Calculated properties

crystal & symmetry & theory & result & experiment \\
\hline
LuCuS₂ & P3m1, No. 156 & DFT-PBEsol & ρ_calc 6.691 g cm⁻³; ⟨dNN⟩ 2.362 angstrom; cell length a 3.803 angstrom; lattice parameter c 5.997 angstrom; average nearest-neighbor distance at the 6-coordinate Lu site 2.666 angstrom & - \\
Si₃(NH₃)Cl₁₁N & R3, No. 146 & r2SCAN+D4 & ρ_calc 1.57 g cm⁻³ & - \\
Sr₂FeRhO₄ & I4/mmm, No. 139 & DFT-r2SCAN & ρ_calc 6.10 g cm⁻³; energy of cohesion 5.22 eV atom⁻¹; D(EF) 0.25 per eV per atom & - \\
LaYCrN₄ & P2₁, No. 4 & r2SCAN+rVV10 & ρ_calc 5.57 g cm⁻³; energy of cohesion 5.88 eV atom⁻¹ & - \\
Ru₂TaIn & Fm3̄m, No. 225 & DFT-r2SCAN & ρ_calc 13.04 g cm⁻³; formation energy with respect to competing phases -83 meV/atom; energy of cohesion 6.17 eV atom⁻¹; D(EF) 0.04 per eV per atom & - \\
NaBeN & P63/mmc & DFT-r2SCAN & ρ_calc 2.57 g cm⁻³; formation energy with respect to competing phases 74 meV/atom; energy of cohesion 3.89 eV atom⁻¹ & - \\
cubic spinel CoV₂O₄ & - & DFT-r2SCAN & ρ_calc 5.14 g cm⁻³; formation energy with respect to competing phases 13 meV/atom; energy of cohesion 5.89 eV atom⁻¹; D(EF) 0.57 per eV per atom & density 4950 kg/m³ \\
LuOs₂Be₃ & P6/mmm, No. 191 & DFT-r2SCAN & ρ_calc 12.07 g cm⁻³; energy of cohesion 5.55 eV atom⁻¹; D(EF) 0.49 per eV per atom & - \\